## SrMn3O4 [Cmmm]
r²SCAN-L results
remark: another spin order may be lower
total spin moment: 11.03 μB/formula unit

## BaYMn2O5 [P4/mmm]
r²SCAN+U results
total magnetization per formula unit: 0.00 Bohr magnetons

## SrFe2P2 [I4/mmm]
r²SCAN+rVV10 results
total magnetic moment: 0.00 μB/formula unit

## Mo2Ir3Co3 [Pm]
MVS results
remark: other calculations of this phase find no net moment
total magnetization per formula unit: 3.35 Bohr magnetons

## La2MnIr3Si4 [P-4m2]
r2SCAN meta-GGA results
total magnetic moment: 0.00 μB per formula unit

## Na3AlAs2 [Ibam]
DFT (PBE) results
total spin moment: 0.00 μB per formula unit

## Na2GdYSe4 [R-3m]
r2SCAN meta-GGA results
magnetic moment: 0.00 μB/formula unit

## LiCoNiSi [F-43m]
r2SCAN meta-GGA results
net moment: 0.00 μB/formula unit

## BaSrIrO4 [I4mm]
LAK results
remark: doubtful
total magnetic moment: 1.02 μB per formula unit

## Pr2Pd21P6 [Fm-3m]
r2SCAN meta-GGA results
remark: 4f moments left out
total magnetic moment per formula unit: 0.00 μB

## MgIr2S4 [Fd-3m]
r2SCAN meta-GGA results
magnetic moment per formula unit: 0.00 μB

## LuScMo2C4 [P-3m1]
r2SCAN meta-GGA results
magnetic moment per formula unit: 0.00 μB

## Be4HfN4 [R3m]
r2SCAN meta-GGA results
total spin moment: 0.00 μB/formula unit

## Ce3Ga3Ge2O10S3 [P-62c]
RPBE results
magnetic moment: 2.00 μB/formula unit

## Rb2MgSiS4 [C2]
r2SCAN meta-GGA results
total magnetic moment per formula unit: 0.00 μB

## Fe2Ni [Cmcm]
r2SCAN meta-GGA results
net magnetic moment: 6.6 μB/formula unit

## Mn4Co4CN [P4/mmm]
DFT (PBEsol) results
remark: another spin order may be lower
magnetic moment: 13.77 μB/formula unit

## Sr2Au3Ga5 [Ibam]
r2SCAN meta-GGA results
total magnetic moment: 0.00 μB/formula unit

## Mo2InGaO8 [Imm2]
BEEF-vdW results
remark: another spin order may be lower
net magnetic moment: 1.99 μB per formula unit

## VBeGe [Pnma]
DFT (PBE) results
total spin moment: 0.00 μB/formula unit

## CsRe(CN)3 [Fm-3m]
r2SCAN meta-GGA results
magnetic moment: 0.00 μB/formula unit

## LaPtI [P-3m1]
r²SCAN+rVV10 results
magnetic moment per formula unit: 0.00 μB

## ZnHf3N2 [P6_3/mmc]
r2SCAN meta-GGA results
magnetic moment: 0.00 μB/formula unit

## CaZn2WN4 [Pbca]
r2SCAN meta-GGA results
magnetic moment: 0.00 μB per formula unit

## KInGe2O6 [C2/c]
r2SCAN meta-GGA results
magnetic moment: 0.00 μB per formula unit

## Cs2PuI2Cl4 [C2/m]
r²SCAN+U results
total magnetic moment per formula unit: 0.00 μB

## RbBrF4 [I4/mcm]
r2SCAN meta-GGA results
net magnetic moment: 0.00 μB per formula unit

## KCdTiCl6 [C2/c]
r²SCAN+U+rVV10 results
net magnetic moment: 0.00 μB/formula unit

## MgAlF5 [Immm]
HSE06 hybrid DFT results
total spin moment per formula unit: 0.00 μB

## inverse perovskite Ba3PbO [Pm-3m]
r²SCAN+rVV10 results
net moment per formula unit: 0.00 μB

## Sr2NiTeO6 [I4/m]
r²SCAN+rVV10 results
remark: not the ground state
magnetic moment: 2.0 μB/formula unit

## MgV2C4O12 [C2]
PBE+U results
remark: another spin order may be lower
total spin moment: 4.01 μB per formula unit